First-principles data

Calculations on Hf3ZrO8 (P-1) with r2SCAN+rVV10 yield a total magnetic moment of 0.00 μB per formula unit.
Calculations on tetragonal TiMnTe8 (P422) with r2SCAN+SOC (remark: another spin order may be lower) yield a total magnetic moment of 3.63 μB per formula unit.
Calculations on Na2Tl5In (I4/mmm) with r²SCAN yield a total magnetic moment of 0.00 μB per formula unit.
With r2SCAN+rVV10, we obtain for CoCd4Zn3Sn8Sb16 (I-4) (remark: the magnetic order is undecided) a total magnetic moment of 2.95 μB per formula unit.